CaTi0.25V0.75O3 (Pnma), disordered solid solution / r²SCAN+U / mean separation between nearest-neighbor vanadium and oxygen atoms 1.93 Å / mean separation between nearest-neighbor titanium and oxygen atoms 1.95 Å
Zr0.25Sc0.75Au3 (Pmmn), disordered solid solution / DFT (r2SCAN) / mean separation between nearest-neighbor scandium and gold atoms 2.94 Å / mean separation between nearest-neighbor zirconium and gold atoms 2.95 Å